Calculated properties

[r2SCAN+U] triclinic Li4CrNbW2O12 [P1, No. 1]: formation energy = -2.46 eV/atom
[SCAN] spessartine (Mn3Al2Si3O12): bulk modulus = 178 GPa; vs observed: bulk modulus 178.8 GPa (spessartite, garnet, single crystal, 298 K, adiabatic, 95 mol% spessartite)
[DFT (r2SCAN)] tetragonal Zr2NiRuSb2 [I-42d, No. 122]: quadrupole coupling size (Ni) = 1.10 MHz, highest NQR line (Ni) = 0.548 MHz, field gradient Vzz (Ru) = 0.59 ×10²¹ V/m², field gradient's asymmetry (Ru) = 0.00, quadrupole coupling size (Ru) = 6.54 MHz, highest NQR line (Ru) = 1.96 MHz
[evGW0@PBEsol] tetragonal GaNbO4 [I-4, No. 82], +2% strain along [110], no Poisson relaxation: calculated band gap = 7.29 eV
[r2SCAN+rVV10] (10-12)-oriented trigonal BaMg2P2 surface [P-3m1, No. 164]: surface energy = 0.85 J/m2
[r2SCAN+rVV10 with HSE06 band edges] C2/m CuAl(001) on I-43m Li3NbO4(100) (remark: this method failed a lab check: a barrier's change between two metals on one substrate): electron barrier = 0.74 eV, hole barrier = 4.74 eV
[r2SCAN+SOC] orthorhombic Na2Mg2RuH8 [Pbam, No. 55], electrons as charge carriers: highest power factor over relaxation time (300 K) = 12 ×10¹⁰ W/(m K² s), highest power factor over relaxation time (600 K) = 25 ×10¹⁰ W/(m K² s), highest power factor over relaxation time (900 K) = 42 ×10¹⁰ W/(m K² s)
[DFT (r2SCAN)] monoclinic BaCaAu [P2_1/c, No. 14]: quadrupole coupling size (Ca) = 2.62 MHz, highest NQR line (Ca) = 0.559 MHz
[DFT (r2SCAN)] triclinic K2Cu3Ge5O14 [P-1, No. 2] (remark: without LO-TO splitting): highest zone-center phonon frequency = 893 cm-1
[DFT (PBEsol)] rhombohedral CaLaPTe [R3m, No. 160] (remark: without LO-TO splitting): highest zone-center phonon frequency = 235 cm-1
[r2SCAN+rVV10] AgAuTeSe3 [P21/m]: elastic constant (C11) = 37.7 GPa, elastic constant (C12) = 32.6 GPa, elastic constant (C13) = 16.1 GPa, elastic constant (C22) = 63.3 GPa, elastic constant (C23) = 17.6 GPa, elastic constant (C33) = 109 GPa
[DFT (r2SCAN)] Au2CdZn [P4/mmm]: volume = 17.2 Å³/atom
[DFT (r2SCAN)] hexagonal WCo7 [P-6m2, No. 187]: net magnetic moment = 1.10 μB/atom
[r2SCAN+U] rhombohedral RbCrF6 [R-3, No. 148]: Curie temperature = 0.72 K, mean field temperature = 0.98 K, Curie Weiss temperature = 0.98 K, magnon bandwidth = 0.87 meV, spin wave stiffness = 2.1 meV Å², exchange stiffness = 0.01 pJ/m
[SOGGA] hexagonal Cd2MnS3 [P6_3mc, No. 186] (remark: not the ground state): net magnetic moment = 0.83 μB/atom
[PBEsol+DMFT] HfGa2-type TiAl2, (001) biaxial strain, ε = +1.5%: largest lasting moment of a d shell in the paramagnet = 0.109 μB, largest instantaneous moment of a d shell = 1.650 μB, mass enhancement of the quasiparticles = 1.152
[SevenNet-l3i5 (machine-learned potential)] trigonal TaMn3Ge2C2 [P3m1, No. 156]: bulk modulus = 177 GPa
[hybrid DFT (HSE06)] triclinic Ag2AsPSe4 [P1, No. 1]: calculated least direct gap = 2.30 eV, calculated band gap with spin-orbit coupling = 2.14 eV
[DFT (r2SCAN)] rhombohedral Pd3BH [R-3c, No. 167]: net magnetic moment = 0.00 μB/atom
[DFT (r2SCAN)] orthorhombic ZrPdP [Pnma, No. 62]: bulk modulus = 176 GPa
[r2SCAN+rVV10] orthorhombic Rb2Ag2HfSe4 [C222, No. 21]: mean electron effective mass = 0.36 m_e
[r2SCAN+rVV10 with HSE06 band edges] Pd(001) on Sr-ended SrSnO3(010) (orthorhombic perovskite structure): electron barrier = 0.899 eV
[r2SCAN+U] triclinic Li3MnAl2O6 [P-1, No. 2]: mean Bader basin volume (Li) = 2.9 Å³, mean Bader basin volume (Mn) = 9.0 Å³, mean Bader basin volume (Al) = 3.4 Å³, mean Bader basin volume (O) = 15.2 Å³
[r2SCAN+rVV10] trigonal Cs3CaCd2Br9 [P-3m1, No. 164]: nearest neighbours (Cd–Br) = 2.74 Å, nearest neighbours (Ca–Br) = 2.83 Å, nearest neighbours (Cs–Br) = 3.90 Å